First-principles data

crystal; symmetry; system; functional; remark; surface energy [J/m²]
hexagonal Rb3NaCuSiAs3 (10-10); P-6; -; r²SCAN+rVV10; -; 0.38
ZnSc2Se4; Pnma; (101) surface; r²SCAN; -; 0.52
Ta6NbCo6; R-3m; (10-11) surface, 8.4 Å film; r²SCAN; -; 3.22
orthorhombic ordered TiGe0.25Si1.75 (101); I212121; -; r²SCAN; -; 1.92
orthorhombic ordered FeGa0.25Al0.75 (010); Pmmm; -; r²SCAN; -; 1.81
orthorhombic CaPbO3 (100); Pnma; 5.9 Å film; r²SCAN+rVV10; -; 1.23
rhombohedral Cs5AuAs2 (11-20); R-3m; 12.3 Å film; GGA-PBEsol; -; 0.23
tetragonal Zr8Au (100); I4/mmm; 9.6 Å film; r²SCAN+SOC; doubtful: it includes the strain energy of another functional's geometry; 1.80
AgSi2P3; Cmc21; (110) surface; r²SCAN+rVV10; -; 0.73
monoclinic FeMoF6 (111); P2/c; -; r²SCAN+U; -; 0.76
rhombohedral SrCu2Si (11-26); R-3m; -; r²SCAN; -; 0.99
Mg2PdGa3; Cm; (31-1) surface; r²SCAN; -; 0.91